Simulation summary

PW91 run on Tl3AsSe3 (R3m, no. 160) finished: computed energy band gap = 0.77 eV [measured: band gap 1.3 eV]
r2SCAN+rVV10 run on SrI2 (Pca2_1, no. 29) finished: ΔEf = -1.93 eV per atom [measured: SrI2 (Pbca): formation enthalpy -567 kJ/mol (298 K)]
hybrid DFT (HSE06) run on CaHfO3 (Ima2) finished: computed energy band gap = 5.83 eV
PET-OMAD-S (machine-learned potential) run on Ta6BSi2 (P-62m, no. 189) finished: shear modulus (VRH average) = 107.6 GPa, aggregate Young's modulus Y (VRH) = 274.7 GPa, C11 = 344.0 GPa, C12 = 138.5 GPa, C13 = 140.1 GPa, C33 = 318.0 GPa